Simulation summary

formula & space group & method & result \\
\hline
Cl & P21/c & r2SCAN+D3(BJ) & unit cell volume 108.3 Å³; number of atoms in the cell 4 \\
Mn$_3$N$_2$ & P6$_3$/mmc & DFT-r2SCAN & unit cell volume (10 atoms) 116.7 Å³ \\